First-principles data

crystal  theory  valence band offset Ev(film) − Ev(substrate) [eV]  conduction band offset Ec(film) − Ec(substrate) [eV]
P63mc AlN(10-10) on R-3m B6O(10-11), fit 2  r2SCAN+rVV10 with HSE06 band edges  -1.34  1.50
TiO2(112) [I41/amd] with a CaNb2O6(100) overlayer, lattice match 2  r2SCAN+rVV10 with HSE06 band edges  2.63  4.32
SiGe(110) with an InGaSb2(100) [zincblende (110)] overlayer  r2SCAN+rVV10 with HSE06 band edges  0.01  -0.88
P63/mmc InGaO3(10-10) on P63/mmc MoSe2(0001), fit 2  r2SCAN+rVV10 with HSE06 band edges  -1.43  0.463